Computed values

Task: estimate the r2SCAN+rVV10 result for AcTeCl (P4/nmm).
Answer: energy above hull (E_hull) 0.0 meV atom⁻¹, crystal binding energy relative to isolated atoms 5.00 eV atom⁻¹, D_calc 7.00 g/cm³ and heat of formation with spin-orbit effects included -2.437 eV atom⁻¹

Q: What does r2SCAN give for VNa₅O₄F₂ (Amm2)?
A: The electron band mass is 5.20 m_0.

Task: estimate the r2SCAN result for a (103)-oriented Cu₂DyGe₂ surface (I4/mmm) (top layer Cu, then Ge).
Answer: E_vac − E_F 4.16 eV

Q: What does HSE06 give for a Si-on-C substitution (next to 3 Ti and 3 Zr) in VTi₂Zr₂C₅ (R-3m) (substitution level 1/20)?
A: The electronic density of states near the Fermi level (within about 0.4 eV) is 0.186 states/eV per atom.

Q: What does DD-RSH-CAM give for a Cl-on-F substitution in K₃SeO₄F (I4/mcm) (substitution level 1/4)?
A: The calculated maximum bandgap in the neighbourhood of the Fermi energy is 9.072 eV and the calculated HOMO-LUMO energy gap ΔE_HL is 9.072 eV.

Task: estimate the r2SCAN+rVV10 result for TlH₃S₂ (P-1).
Answer: energy above hull (E_hull) 29 meV atom⁻¹, crystal binding energy relative to isolated atoms 2.80 eV atom⁻¹, D_calc 4.14 g/cm³ and heat of formation with spin-orbit effects included -0.186 eV atom⁻¹

Task: estimate the r2SCAN result for Sr₅Ba (P-62m).
Answer: modulus of elasticity in shear 7.6 GPa, Young's modulus of elasticity 18.6 GPa, Poisson's ratio σ 0.23, D_calc 2.75 g/cm³, bulk modulus (K) 11.4 GPa and universal anisotropy factor A_U 0.36

Q: What does r2SCAN+rVV10 give for 2H-tantalum disulfide?
A: The interlayer sliding barrier is 1.81 meV Å⁻² and the sliding barrier ΔE_slide (larger value if there are two inequivalent gaps) is 1.81 meV Å⁻².

Q: What does r2SCAN+rVV10 and r2SCAN give for Ga₂Se₃ (gallium(III) selenide) (I4₁md)?
A: The band center of the strongest IR absorption is 214 1/cm, the integrated IR intensity (strongest peak) is 271 km/mol, the infrared intensity sum is 864 km/mol and the highest infrared-active longitudinal optical mode frequency is 315 1/cm.

Q: What does r2SCAN+DMFT at 600 K, paramagnetic give for W₂O₅ (tungsten pentoxide) (C2/c) (double counting: following, kelvin: 600)?
A: The charge gap of the paramagnetic DMFT solution is 0.0 eV and the DFT+DMFT mass enhancement factor is 1.41.

Task: estimate the r2SCAN result for Ta2NbRh3 (Pmma).
Answer: average Bader volume per Ta atom 13.9 Å³, average Bader volume per Nb atom 13.5 Å³ and average Bader volume per Rh atom 17.5 Å³

Q: What does r2SCAN+rVV10 give for BaS₂ (barium disulfide) (Immm)?
A: The S–S nearest-neighbor distance is 2.11 Å and the shortest Ba–S bond length is 3.20 Å.

Q: What does HSE06 give for interstitial F in perovskite potassium magnesium fluoride (Pm-3m)?
A: The (+/0) thermodynamic transition level above the valence band edge is 0.50 eV, the donor ionization energy (+/0) is 9.11 eV, the acceptor ionization energy (0/−) is 3.12 eV and the (0/−) thermodynamic transition level below the conduction band edge is 6.49 eV.

Task: estimate the r2SCAN result for Pt₂FeMo (I4/mmm).
Answer: E_form -0.27 eV atom⁻¹

Task: estimate the r2SCAN+rVV10 result for ZnCdTe₂ (P3m1) (calculated at 300 K).
Answer: grain-interior phonon thermal conductivity parallel to a at 100 nm grain size 3.0 W/(m K), lattice contribution to the thermal conductivity along b within one grain of size 100 nm 3.0 W/(m K) and κ_L ∥ c (within one 100 nm grain) 2.4 W/(m K)

Task: estimate the r2SCAN+rVV10 with HSE06 band edges result for I-4 ZnAl₂Te₄(100) on Fd-3m ZnGa₂O₄(100).
Answer: VBM of ZnAl₂Te₄ relative to ZnGa₂O₄ 3.81 eV and CBM of ZnAl₂Te₄ relative to ZnGa₂O₄ 1.59 eV

Task: estimate the HSEsol result for AlGa₂P₂N (Cm).
Answer: calculated band gap 1.20 eV

Task: estimate the r2SCAN+rVV10 result for Ba2ZnAs2 (Ibam) (at 600 K).
Answer: ω at 50% κ_ph accumulation 34 1/cm and ω at 90% κ_ph accumulation 92 1/cm

Task: estimate the r2SCAN+rVV10 result for BaSrZnGa (R3m).
Answer: colour parameter L* 79, a* value -3, CIELAB b* (+ yellow, − blue) 13 and C* (CIELAB color) 13

Task: estimate the r2SCAN result for a (11-21)-oriented InPtLa surface (P-62m).
Answer: specific surface energy 0.98 J/m^2

Q: What does HSE06 give for HgW₈ (I4/mmm) (lattice fixed to that of Ta₈Hg)?
A: The calculated band gap is 0.00 eV.

Q: What does r2SCAN give for Rh₅FeTi₂B₂ (P4/mbm)?
A: The shortest Rh–B bond length is 2.15 Å, the shortest Fe–Rh bond length is 2.56 Å and the shortest Ti–B bond length is 2.56 Å.

Task: estimate the r2SCAN result for Ga₂Ni₃Nb (P4/mmm).
Answer: unsigned quadrupole coupling constant (QCC) of Ga 1.95 MHz and highest pure quadrupole resonance frequency of gallium 0.975 MHz

Q: What does r2SCAN give for CuRh₂Sc₄ (R-3m)?
A: The number of 3d electrons per scandium atom in filled states is 1.8, the occupied Sc 3d band centre relative to E_F is -2.07 eV, the number of 4d electrons per rhodium atom in filled states is 8.5, the occupied Rh 4d band centre relative to E_F is -2.89 eV, the number of 3d electrons per copper atom in filled states is 9.7 and the occupied Cu 3d band centre relative to E_F is -3.51 eV.

Q: What does r2SCAN give for AlGaSeS (P3m1)?
A: The ordinary refractive index is 2.533 and the refractive index for light polarized along the c axis is 2.200.

Q: What does r2SCAN give for Ga₃Zr (I4/mmm)?
A: The D_calc is 7.25 g/cm³, the energy above the convex hull of competing phases is 12 meV atom⁻¹, the crystal binding energy relative to isolated atoms is 4.06 eV atom⁻¹ and the density of states at the Fermi level is 0.26 per eV per atom.

Task: estimate the r2SCAN result for In₃Rh₂Ti₃ (P-62m).
Answer: electric field gradient V_zz at Ti 3.66 ×10²¹ V/m², η_Q(Ti) 0.27, unsigned quadrupole coupling constant (QCC) of Ti 21.9 MHz, highest pure quadrupole resonance frequency of titanium 4.65 MHz, electric field gradient V_zz at Rh 7.16 ×10²¹ V/m² and η_Q(Rh) 0.00

Q: What does r2SCAN give for the 119Sn Mössbauer spectrum of Ir2Sn3 (P63/mmc)?
A: The ⟨δ⟩ relative to CaSnO₃ or SnO₂ is 1.67 mm/s.

Q: What does r2SCAN+rVV10 give for InPtBa₂ (Cm)?
A: The number of 5p electrons per barium atom in filled states is 6.0, the occupied Ba 5p band centre relative to E_F is -14.17 eV, the number of 5d electrons per platinum atom in filled states is 9.3, the occupied Pt 5d band centre relative to E_F is -2.95 eV, the number of 5s electrons per indium atom in filled states is 1.6 and the occupied In 5s band centre relative to E_F is -5.52 eV.

Q: What does r2SCAN shifted to the HSE06 gap give for Cu₂AgPSe₄ (I-42m)?
A: The static refractive index n(0) is 3.12, the clamped-ion dielectric permittivity ε(∞) is 9.74, the 589 nm refractive index is 4.12, the static electronic birefringence is 0.064, the birefringence (λ = 589 nm) is 0.128 and the direct absorption edge (α = 1 μm⁻¹) is 1.33 eV.

Q: What does r2SCAN give for AuPt₃Ba₄ (Pmm2)?
A: The E_form is -0.84 eV atom⁻¹.

Q: What does r2SCAN give for Pt₄RhCo₃ (Pmma)?
A: The average volume per atom is 13.8 Å³ per atom.